K₅Ti₆Te₁₂ [C2/m] by r2SCAN+rVV10 -> cell volume (Z = 2) 1395 Å³
Hf₃TiO₈ [P4̄3m] by r2SCAN -> cell volume (12 atoms) 127.2 Å³
orthorhombic chrome carbide by MS2 -> cell volume 176.4 Å³, number of atoms in the cell 20
Ag₃AuSn₂Ti₂Te₈ [C2] by r2SCAN -> cell volume (32 atoms) 1066 Å³
NaZn₅V₅O₁₇(SO₄) [P1] by r2SCANh -> cell volume (Z = 1) 420.4 Å³, volume per atom 12.74 Å³
UH2I2 [P-3m1] by r2SCAN+rVV10 -> cell volume (Z = 1) 105.3 Å³
Zr₂Cr₃₀P₁₉ [P6̄] by r2SCAN -> cell volume (51 atoms) 655.4 Å³, volume per atom 12.85 Å³
KBiSTe [R3m] by r2SCAN -> cell volume (hexagonal axes) 383.7 Å³, number of formula units Z 3, volume per atom 31.97 Å³
galena (lead sulfide) by r2SCAN -> cell volume 213.3 Å³, number of atoms in the cell 8, volume per atom 26.66 Å³
K3La2PuS6 [C2/m] by r2SCAN+rVV10 -> cell volume 673.4 Å³, number of atoms in the cell 24
AuIn₂BiSe₂ [I4̄m2] by PBEsol -> cell volume (12 atoms) 365.7 Å³
Sc₃Al₂N₅ [R3̄m] by PBEsol -> cell volume (hexagonal axes) 301.4 Å³, number of atoms in the cell 30
Sr₂SnO₃Se [Ama2] by MACE-MPA-0 (machine-learned potential) -> cell volume 589.9 Å³, number of formula units Z 4
CaAuAl [Pnma] by r2SCAN -> cell volume (12 atoms) 255.0 Å³
Rb₂NaPuOF₅ [I4mm] by r2SCAN+U -> cell volume (Z = 2) 357.0 Å³, volume per atom 17.85 Å³
Cd2ZnTeO6 [P-1] by r2SCAN+rVV10 -> cell volume (Z = 2) 254.8 Å³
Heusler ScPt₂Sn by PBEsol -> cell volume 278.9 Å³, number of formula units Z 4
Mg₃IrO₆ [R3̄] by r2SCAN -> cell volume (hexagonal axes, Z = 6) 649.2 Å³, volume per atom 10.82 Å³
MgHfF₆ [Fm3̄m] by SCAN+rVV10 -> cell volume 487.7 Å³, number of formula units Z 4
rhombohedral barium titanate by PBEsol -> cell volume (hexagonal axes, Z = 3) 191.9 Å³
CSi₄ [I4₁/amd] by HSE06 -> cell volume (20 atoms) 313.8 Å³
HfMn₂Cu₂Zn [Imm2] by r2SCAN -> cell volume 158.2 Å³, number of formula units Z 2
Al₂Ga₂Se₄TeS [P1] by r2SCAN -> cell volume 563.6 Å³, number of atoms in the cell 20, volume per atom 28.18 Å³
hexagonal diplatinum silicide by PBE -> cell volume (Z = 3) 133.8 Å³